1. RbAgSe (space group P4/nmm, tetragonal): r2SCAN formation energy from the elements -0.78 eV per atom
2. FeZn(001) (space group P4/mmm, tetragonal): r2SCAN surface energy σ 1.96 J m-2
3. ErMnO3 (erbium manganite) (space group R3, rhombohedral): r²SCAN+U D_calc 7.80 g cm⁻³; vs expt.: ErMnO3 (hexagonal, P63cm): density = 7.282 g/cm³ (X-ray diffraction)
4. AlPSb (Sb fraction 0.5)/GaAsSb (Sb fraction 0.6875) heterojunction, coherently strained to (001)-oriented InP: HSE06 + SOC valence band discontinuity ΔEv (positive if higher in AlP0.5Sb0.5) -0.745 eV, computed energy gap of AlP0.5Sb0.5 1.387 eV, computed energy gap of GaAs0.3125Sb0.6875 0.652 eV
5. MnSbSe4 (space group P2/m, monoclinic): r²SCAN+rVV10 magnitude of the Sb quadrupole coupling constant 31.2 MHz, highest nuclear quadrupole resonance frequency of antimony 9.10 MHz
6. CaAl2Bi2 (space group R-3m): LDA formation energy from the elements -0.28 eV per atom
7. ScMnCoC2 (space group I-4m2, tetragonal): r2SCAN electronic density of states at the Fermi level N(EF) 0.47 per eV per atom
8. CoMg (space group Pm-3m, cubic): PBEsol+DMFT largest screened d-shell local moment in the paramagnetic phase 0.589 μ_B, instantaneous d-shell moment (maximum over sites) 1.396 μ_B, quasiparticle mass renormalisation 2.099
9. BiFePtO6 (space group P-31c, trigonal): r²SCAN+U Bi 6s electron count per atom (filled states) 1.3, centroid of the occupied Bi 6s PDOS (EF = 0) -9.51 eV, Bi 6p electron count per atom (filled states) 1.1, centroid of the occupied Bi 6p PDOS (EF = 0) -5.18 eV, Fe 3d electron count per atom (filled states) 5.6, centroid of the occupied Fe 3d PDOS (EF = 0) -6.18 eV
10. SmCuP2 (space group I4/mmm), electrons: HSE06 Seebeck coefficient (1e+18 cm⁻³ doping, 600 K) -3 uV/K, Seebeck coefficient (1e+19 cm⁻³ doping, 600 K) -3 uV/K, Seebeck coefficient (1e+20 cm⁻³ doping, 600 K) -2 uV/K, Seebeck coefficient (1e+21 cm⁻³ doping, 600 K) 3 uV/K
11. PtTeS/WSSe vdW heterojunction: r²SCAN+rVV10 with HSE06 band edges (remark: unreliable, as it has next to no gap) conduction band discontinuity ΔEc (positive if higher in PtTeS) -1.72 eV
12. Mg4GaSn5 (space group P4/mmm, tetragonal), +2% uniaxial strain parallel to [110]: r2SCAN lattice constant a 3.346 Å, lattice constant c 20.95 Å, D_calc 5.387 g cm⁻³, avg. NN distance rNN 3.127 Å, shortest Ga nearest-neighbour distance 3.125 Å, longest Ga–X distance (X = first-shell neighbor) 3.346 Å
13. ThGa2 (space group P6/mmm, hexagonal): r2SCAN real dielectric function ε1(633 nm) -1.3, Im(ε) at 633 nm 21
14. Ag2ScInO4 (space group P-3m1), Ho dopant on an Ag site, in equilibrium with the host's decomposition products: r²SCAN with HSE06 band edges (remark: further charges may be stable) formation energy at the VBM for charge state +2 1.85 eV, formation energy at the VBM for charge state +1 3.82 eV, formation energy at the VBM for charge state 0 5.94 eV
15. InPuO4 (space group Cmmm, orthorhombic): r²SCAN+U distance to the convex hull 93 meV per atom, D_calc 8.54 g cm⁻³
16. Be4B (tetraberyllium boride) (space group P4/nmm, tetragonal): RPBE formation energy from the elements -0.01 eV per atom; vs expt.: formation enthalpy = -0.163 eV/atom (298 K)
17. Ba2CuSbO6 (space group I4/mmm, tetragonal): r2SCAN D_calc 6.79 g cm⁻³
18. Dy2Pd2Pb (space group P4/mbm, tetragonal): r2SCAN (remark: metallic, and in good metals electrons carry most of the heat) electronic thermal conductivity LσT at room temperature (Wiedemann–Franz) 27 W/(m·K), B/G 2.83, vl 3.48 km s⁻¹, transverse elastic wave velocity vt 1.71 km s⁻¹, Debye sound velocity vD 1.92 km s⁻¹, Debye temp. 203 K, minimum lattice thermal conductivity κ_min 0.49 W/(m·K)
19. Sn2SiGe5C2 (space group Cm, monoclinic), under biaxial strain of -1% in the (001) plane: r2SCAN longest Sn–X distance (X = first-shell neighbor) 2.671 Å, out-of-plane strain normal to (001) 0.757 %
20. FeNi4 (space group I4/m): LDA atomic volume 10.2 Å^3/atom
21. chalcopyrite BeSiAs2 (space group I-42d, tetragonal): r2SCAN lattice vibrational free energy at 50 K 56 meV per atom, lattice vibrational free energy at 100 K 54 meV per atom, lattice vibrational free energy at 200 K 44 meV per atom, lattice vibrational free energy at 298 K 24 meV per atom, lattice vibrational free energy at 600 K -72 meV per atom, lattice vibrational free energy at 1000 K -257 meV per atom
22. Tl2Te3O7 (space group P-1, triclinic), temperature: 300: Boltzmann equation in the hybrid HSE06+D3 (remark: relaxed again to a volume 11% smaller than its try's) direction-averaged lattice thermal conductivity κ_lat at room temperature from the HSE06 phonon BTE 0.81 W/(m·K), lattice contribution to the thermal conductivity at room temperature, minimized over direction (Boltzmann equation, HSE06 hybrid functional) 0.528 W/(m·K), lattice thermal conductivity anisotropy ratio κ_max/κ_min at room temperature (BTE, HSE06) 2.07, phonon ⟨Γ/ω⟩ at room temperature (HSE06, BTE) 4.61 %, relative coherence contribution to the lattice thermal conductivity at room temperature (BTE, HSE06) 38.35 %
23. Sc6GeSe2S3 (space group C2/m, monoclinic): r2SCAN elastic stiffness C46 21.0 GPa
24. HfAu2(211) (space group I4/mmm, tetragonal): r2SCAN surface energy σ 1.57 J m-2
25. Ca2NF (space group Fd-3m), Li on Ca's site: r²SCAN with HSE06 band edges (remark: further charges may be stable) (0/−) CTL above the VBM 0.89 eV, (0/−) CTL below the CBM 2.10 eV
26. Sr2ZnN2 (space group I4/mmm), Eu on Sr's site, in the growth that favours it most: r²SCAN with HSE06 band edges (remark: further charges may be stable) formation energy at the VBM for charge state +3 -0.11 eV, formation energy at the VBM for charge state +2 -0.65 eV, formation energy at the VBM for charge state +1 -0.92 eV, formation energy at the VBM for charge state 0 0.12 eV, formation energy at the VBM for charge state -1 2.11 eV
27. fresnoite (Ba2TiSi2O8): r2SCAN no 1.788, refractive index for light polarized along the c axis 1.758; vs expt.: refractive index = 1.775 (fresnoite, single crystal, at 589 nm, in the basal plane), refractive index = 1.765 (fresnoite, single crystal, at 589 nm, along c)
28. TaCu2 (space group Fd-3m, cubic): r2SCAN DOS within ~0.2 eV of EF 1.766 states/eV per atom
29. TlCu2TaS4 (space group Ama2, orthorhombic), holes: HSE06 + SOC (PF/τ)_max (300 K) 13 ×10¹⁰ W/(m K² s), (PF/τ)_max (600 K) 27 ×10¹⁰ W/(m K² s), (PF/τ)_max (900 K) 36 ×10¹⁰ W/(m K² s)
30. CaCrF5 (space group C2/c, monoclinic): r²SCAN+U elastic stiffness C46 -12.1 GPa
31. La4Zn4Al3In (space group Pm), -1.5% uniaxial strain along [100]: PBEsol atomic volume 22.6 Å^3/atom
32. BaZn3In (space group I4mm): HSEsol DOS within ~0.2 eV of EF 0.482 states/eV per atom